Calculated properties

cubic Ta3V [Fm-3m]
functional: PET-OMAD-S (machine-learned potential)
unit cell volume (Z = 4): 265.1 Å³

orthorhombic MgHgZnTe3 [Imm2]
functional: LDA
unit-cell volume: 376.6 Å³
number of atoms in the cell: 12

hexagonal La3ZrN4 [P63/mmc]
functional: r2SCAN
volume of the conventional unit cell: 260.6 Å³
number of formula units Z: 2
volume per atom: 16.29 Å³

TmPt [Pm-3m]
functional: PBE
cell volume V: 40.98 Å³
number of formula units Z: 1
volume per atom: 20.49 Å³

D019 Ti3Sn [P63/mmc]
functional: PET-OMAD-S (machine-learned potential)
volume of the conventional unit cell: 138.7 Å³
number of formula units Z: 2
volume per atom: 17.34 Å³

cubic LaBe3N3 [Pm-3n]
functional: r2SCAN
volume of the conventional unit cell: 126.6 Å³
number of formula units Z: 2

monoclinic ordered RbAu3Se1.5S0.5 [Cm]
functional: optPBE-vdW
unit cell volume (24 atoms): 718.8 Å³
volume per atom: 29.95 Å³

tetragonal Hf3Pt4 [I4/mmm]
functional: r2SCAN
conventional cell volume: 252.6 Å³
number of formula units Z: 2

hexagonal Mn4NiC2As [P-6m2]
functional: PET-OMat-S (machine-learned potential)
unit cell volume: 87.61 Å³
number of formula units Z: 1

CSi3 [P3m1]
functional: PBEsol
unit cell volume: 57.74 Å³
number of atoms in the cell: 4

cubic BaCo4GeO7 [F-43m]
functional: r2SCAN+U
unit-cell volume: 621.9 Å³
number of formula units Z: 4
volume per atom: 11.96 Å³

Ba2AuIn7 [P-4m2]
functional: PBEsol
unit cell volume (10 atoms): 282.1 Å³

triclinic Na4MoSe5 [P1]
functional: r2SCAN
unit-cell volume: 1835 Å³
number of formula units Z: 7

rhombohedral HfNb4SnC4 [R-3m]
functional: PBEsol
unit cell volume (hexagonal axes, 30 atoms): 393.6 Å³

cubic ZnRh2In [Fm-3m]
functional: PBEsol
cell volume V (Z = 4): 235.2 Å³
volume per atom: 14.70 Å³

LiAlSi7As2 [P3m1]
functional: r2SCAN
unit-cell volume (11 atoms): 229.4 Å³

tetragonal Cu4Si [I4/m]
functional: OFR2
unit cell volume: 114.9 Å³
number of atoms in the cell: 10

orthorhombic PdPt2Ni [Pmmm]
functional: EAM (force field)
conventional cell volume: 55.28 Å³
number of atoms in the cell: 4

BiSe2 [P-1]
functional: rev-vdW-DF2
cell volume V: 176.6 Å³
number of atoms in the cell: 6

MgSe2O6F2 [P-3]
functional: r2SCAN+rVV10
volume of the unit cell: 156.6 Å³
number of formula units Z: 1

monoclinic Ga2Se5 [C2/m]
functional: rev-vdW-DF2
cell volume (Z = 2): 349.3 Å³
volume per atom: 24.95 Å³

rhombohedral Al2SeS [R3m]
functional: PBE+D3(BJ)
unit cell volume (hexagonal axes): 274.6 Å³
number of formula units Z: 3

monoclinic C10H8O2 [P21]
functional: r2SCAN+rVV10
unit cell volume: 360.4 Å³
number of atoms in the cell: 40
volume per atom: 9.010 Å³

cubic Zn4Se3S [Pm-3m]
functional: LDA
unit-cell volume: 138.5 Å³
number of formula units Z: 1

rhombohedral ordered SnS1.5Te0.25Se0.25 [R3m]
functional: PET-OMAD-S+D3(BJ) (machine-learned potential)
cell volume (hexagonal axes, 36 atoms): 831.1 Å³

tetragonal Sr2AuAl7 [P-4m2]
functional: r2SCAN
cell volume V (10 atoms): 217.3 Å³
volume per atom: 21.73 Å³

rhombohedral Ca3Ni6Pd2Pt [R-3m]
functional: r2SCAN
volume of the conventional unit cell (hexagonal axes, Z = 3): 558.7 Å³

hexagonal PbZnS2 [P-6m2]
functional: optB88-vdW
volume of the unit cell (8 atoms): 228.3 Å³

orthorhombic Co2CuAgAl4 [C222]
functional: r2SCAN+rVV10
cell volume: 205.3 Å³
number of atoms in the cell: 16

cubic RhSbSe [P213]
functional: r2SCAN
cell volume V (12 atoms): 241.1 Å³

arsenopyrite (iron arsenic sulfide)
functional: PET-OMat-S (machine-learned potential)
unit cell volume (Z = 4): 173.8 Å³

monoclinic MgCd4S3Se2 [C2/m]
functional: PBEsol
volume of the conventional unit cell: 407.6 Å³
number of formula units Z: 2
volume per atom: 20.38 Å³